Computed values

According to DFT-r2SCAN, LaAl$_{3}$Ge$_{2}$ (space group P6$_{3}$/mmc, hexagonal) has a mean Bader basin volume (La) of 23.3 Å³, a mean Bader basin volume (Al) of 14.1 Å³ and a mean Bader basin volume (Ge) of 27.4 Å³.
According to DFT-r2SCAN, YMg$_{2}$Ag$_{3}$ (space group P4/mmm, tetragonal) has a mean Bader basin volume (Y) of 16.8 Å³, a mean Bader basin volume (Mg) of 6.6 Å³ and a mean Bader basin volume (Ag) of 30.0 Å³.
According to DFT-r2SCAN, ordered Ba$_{0.4}$Ca$_{0.6}$AlSi (space group P$\bar{6}$m2, hexagonal) has a mean Bader basin volume (Ba) of 28.9 Å³, a mean Bader basin volume (Ca) of 14.8 Å³, a mean Bader basin volume (Al) of 14.6 Å³ and a mean Bader basin volume (Si) of 38.0 Å³.
At the r2SCAN+U+rVV10 level, CsPbMnCl$_{6}$ (space group P1, triclinic) shows a mean Bader basin volume (Cs) of 34.3 Å³, a mean Bader basin volume (Pb) of 28.5 Å³, a mean Bader basin volume (Mn) of 9.5 Å³ and a mean Bader basin volume (Cl) of 29.7 Å³.